Simulation summary

Calculations on Ba$_2$RhNbO$_6$ [#194] (at 600 K) with r²SCAN yield a phonon frequency below which 50% of the heat is carried for a grain size of 100 nm of 66 cm^-1 and a phonon frequency below which 90% of the heat is carried for a grain size of 100 nm of 290 cm^-1.
Calculations on BaZn$_2$GaP [#107] with r²SCAN yield a plasma energy ħω_p of 3.13 eV, a root mean square (RMS) electron velocity on the Fermi surface of 7.09 ×10⁵ m/s, a product of resistivity and mean free path of 37.1 ×10⁻¹⁶ Ω m², a minimum unscreened plasma frequency of 2.38 eV, a max. plasma freq. of 3.44 eV and a product of bulk resistivity and mean free path (ρ$_{0λ}$) along the optimal axis of 31.6 ×10⁻¹⁶ Ω m².
Calculations on ScPt$_2$Si$_2$ [#129] with r²SCAN yield an average Sc Bader charge of 1.66 e, an average Pt Bader charge of -1.85 e and an average Si Bader charge of 1.02 e.
Calculations on CdSnSbP [#24] with HSE06+SOC yield a S$_a$ (undoped, 300 K) of -317 μV/K, a S$_a$ (undoped, 600 K) of -182 μV/K, a S$_a$ (undoped, 900 K) of -127 μV/K, a Seebeck coefficient along b at zero doping and T = 300 K of -335 μV/K, a Seebeck coefficient along b at zero doping and T = 600 K of -178 μV/K and a Seebeck coefficient along b at zero doping and T = 900 K of -120 μV/K.
With r²SCAN, we obtain for Ca$_3$Cd$_2$Tl [#65] a nearest-neighbour Ca–Cd distance of 3.30 angstrom and a nearest-neighbour Ca–Tl distance of 3.31 angstrom.
With r²SCAN, we obtain for Cu2Au5Ga [I4/mmm] an optical absorption per unit volume of a small spherical particle in water between 400 and 700 nm of 23 μm²/μm³ and an optical absorption per unit volume of a small spherical particle in water between 700 and 1350 nm of 2.5 μm²/μm³.
Calculations on LaGaO$_3$ [#74] with r2SCAN+SOC yield an energy separation of the spin-split valence bands of 0.00 meV, a coefficient α of the SOC-induced valence-band spin splitting of 0.00 eV Å, a spin splitting Δ$_{CB}$ of 0.00 meV and a spin-splitting parameter α of the conduction band of 0.00 eV Å.
With r2SCAN with independent particles and HSE06's gap, we obtain for CaHg(CO3)2 [R-3] an Abbe value of 35.2, a variation of the optical absorption onset with polarisation of 0.14 eV, an ion-clamped dielectric constant within the independent-particle approximation (IPA) of 3.14, a theoretical maximum solar cell efficiency for a film 500 nm thick of 0.0 % and an absorption coefficient at 589 nm of 0.00 per μm.
With rev-vdW-DF2, we obtain for CuC$_2$N$_3$ [#63] (+2.4% shear strain between [001] and [100]) (remark: doubtful) a hole effective mass m$_h$* harmonically averaged over directions of 1.090 m_0.
With HSE06, we obtain for LiHfNiAl [F-43m] a calculated VBM–CBM gap of 1.05 eV.
With r²SCAN, we obtain for BaIn$_2$Ga$_2$ [#139] a ⟨ε$_2$^inter⟩ (800–2500 nm) of 31.
With r2SCAN with HSE06 band edges, we obtain for YB2 on 6H-SiC(000-1) (remark: this method failed its lab check) an n-type Schottky barrier height of 1.92 eV and a p-type Schottky barrier height of 0.99 eV.